formula; space group; system; theory; result
PtCa4; P2/m; -; GAM; density of states within about 0.2 eV of the Fermi energy 0.716 states/eV per atom
LaSbTe; Pnma; -; r2SCAN+rVV10; "magnitude of e²qQ/h at the Sb site 609 MHz; frequency of the uppermost Sb NQR line 182 MHz; electric field gradient Vzz at Te -4.64 ×10²¹ V/m²"
Bi2Pb2Se5; P-3m1; mobile holes (h⁺); HSE06 + SOC; "Seebeck coefficient at 900 K and a carrier concentration of 1e+19 cm⁻³ 254 μV/K; Seebeck coefficient at 900 K and a carrier concentration of 1e+20 cm⁻³ 293 μV/K; Seebeck coefficient at 900 K and a carrier concentration of 1e+21 cm⁻³ 119 μV/K"
Ga5P4Sb; Cm; -; PBEsol; highest zone-center phonon frequency of the computed cell 371.9 cm^-1
HfTaB4; P6/mmm; -; r2SCAN; mean atomic volume 9.5 Å³ per atom
Nb2TiTe4; C2/m; -; r2SCAN; "11 component of the elastic stiffness tensor in Voigt notation 123 GPa; 12 component of the elastic stiffness tensor in Voigt notation 35.2 GPa; 13 component of the elastic stiffness tensor in Voigt notation 31.1 GPa; 22 component of the elastic stiffness tensor in Voigt notation 119 GPa; 23 component of the elastic stiffness tensor in Voigt notation 45.9 GPa; 33 component of the elastic stiffness tensor in Voigt notation 150 GPa"
post-perovskite MgGeO3; Cmcm; -; r2SCAN+U, scaled to measurement; Mn²⁺ luminescence energy from r2SCAN+U 1.85 eV
Sc2O3; Pbcn; -; DD-r2SCANH; Eg^dir − Eg (DD-r2SCANH) 0.07 eV